First-principles data

Zn2GeSe4 (I-42m)
functional: DFT (r2SCAN)
electronic dielectric constant used for the polaron calculation: 6.72
static dielectric constant ε_0 in the Fröhlich polaron model: 9.5